r²SCAN+U gives the (0 1 0) surface of Na2MgMnF6 (sodium magnesium manganese fluoride) (#14) a surface energy of 0.70 J/m2. r2SCAN meta-GGA predicts that the (11-20) surface of Sr3Nb2O8 (strontium niobium oxide) (#166) has a surface energy of 0.74 J/m2. r2SCAN meta-GGA predicts that the (10-10) surface of Ni5Si3 (nickel silicide) (#193) (NSP calculation) has a surface energy of 1.68 J/m2. HSE06 hybrid DFT predicts that MoWSiGe3(0 1 0) surface (#8) (film thickness 8.2 Å) (remark: doubtful: it includes the strain energy of another functional's geometry) has a surface energy of 2.45 J/m2. r2SCAN meta-GGA gives TaKSb2O6(0 0 1) surface (#25) a surface energy of 0.48 J/m2. r²SCAN+rVV10 gives the (11-22) surface of Mo-Tc compound Mo2Tc (#164) a surface energy of 3.48 J/m2. r2SCAN meta-GGA predicts that the (1 0 1) surface of BaPbS4 (barium lead sulfide) (#79) has a surface energy of 0.42 J/m2. r2SCAN meta-GGA gives ZnCdSi2As4(1 0 0) surface (#82) (top layer As, then As and CdZnSi2) a surface energy of 0.77 J/m2.